| Crystal | Space group | Case | Theory | Result |
|---|---|---|---|---|
| C19H17NO3 | P-1 | - | r2SCAN+rVV10 | n(N 2p) per atom summed over filled states 3.7; occupied N 2p band centre relative to the VBM -6.00 eV |
| Ru3Cu2Si5 | R-3m | - | r2SCAN meta-GGA | E$_f$ -0.13 eV atom⁻¹ |
| PbSeO4 | P21/c | - | r2SCAN meta-GGA | conduction-band Fröhlich electron–phonon coupling constant 3.72; e⁻ polaron binding energy 133 meV; electron polaron effective mass 1.6 m₀; hole Fröhlich coupling constant 8.40; mean LO phonon frequency ω$_{LO}$ 34 meV |
| barite (BaSO$_4$) | - | (001) facet, terminated by O over O and Ba | r2SCAN meta-GGA | outward displacement of the outermost O atoms relative to the slab centre -0.04 Å |
| Ti$_5$Ta$_2$Nb$_4$ | C2/m | - | r2SCAN meta-GGA | DOS at E$_F$ with SOC 1.45 per eV per atom; atomization energy per atom with SOC 5.73 eV atom⁻¹ |
| film of CdZnTe$_2$(001) (P-4m2) [zincblende (100)] on Li$_2$Se(110) (Fm-3m) | - | - | r2SCAN+rVV10 | W$_{sep}$ 0.47 J m⁻²; closest atomic contact across the interface 2.48 Å; dipole-induced potential shift at the interface 0.75 eV |
| Sr$_2$Sc$_2$(B$_2$O$_5$)(BO$_3$)$_2$ | P-1 | - | r2SCAN meta-GGA | average Sr vibrational frequency ω$_{av}$ 134 1/cm; average Sc vibrational frequency ω$_{av}$ 288 1/cm; average B vibrational frequency ω$_{av}$ 890 1/cm; average O vibrational frequency ω$_{av}$ 481 1/cm |
| hexagonal Ga2S3 | P61 | Ga vacancy, site 6a at 0.01 0.33 0 | HSE06 hybrid DFT | trap level E$_t$ − E$_v$ (-1/-2) 2.00 eV; trap depth E$_c$ − E$_t$ (-1/-2) 0.92 eV; trap level E$_t$ − E$_v$ (-2/-3) 2.10 eV; trap depth E$_c$ − E$_t$ (-2/-3) 0.83 eV |
| Ni(111)/AlF$_3$(11−20) interface | - | - | r2SCAN+rVV10 with HSE06 band edges | n-type Schottky barrier height 1.89 eV |
| Pt$_3$Si | I4/mcm | - | r2SCAN meta-GGA | CIELAB lightness 79; colour parameter a* -1; CIELAB b* (+ yellow, − blue) 4; CIE 1976 a,b chroma 4 |
| Cs$_6$Lu$_8$O$_{12}$(O$_2$)$_3$ | P-1 | - | r2SCAN meta-GGA | static dielectric constant 10.5 |
| BiMg2ScO6 | R3 | - | r2SCAN meta-GGA | position of the strongest infrared absorption band 450 1/cm; intensity of the strongest infrared line 1668 km/mol; sum of IR intensities 8168 km/mol; maximum polar LO phonon wavenumber 684 1/cm |
| GdCo$_3$Ga$_2$ | P6/mmm | - | r2SCAN meta-GGA | calculated band gap E$_g$ 0.00 eV |
| NiPdP | P-62m | - | r2SCAN meta-GGA | CIELAB lightness 75 |
| AgCuInGaTe$_4$ | I-4 | positive charge carriers (holes) | HSE06 + spin-orbit coupling | S (300 K, doping 1e+18 cm⁻³) 420 μV/K; S (300 K, doping 1e+19 cm⁻³) 237 μV/K; S (300 K, doping 1e+20 cm⁻³) 91 μV/K; S (300 K, doping 1e+21 cm⁻³) 29 μV/K |
| HfSSe | - | 2D sheet | DFT (PBEsol) | average in-plane Young's modulus of the sheet 75.92 N/m |